Calculations on Li₂TaNbSe₆ in R3 with DFT (PBE) yield a unit cell volume (hexagonal axes, 30 atoms) of 670.0 Å³.
With GFN1-xTB (tight binding), we obtain for GaAl₂As₃ in P3m1 a unit cell volume (Z = 1) of 134.6 Å³ and a volume per atom of 22.43 Å³.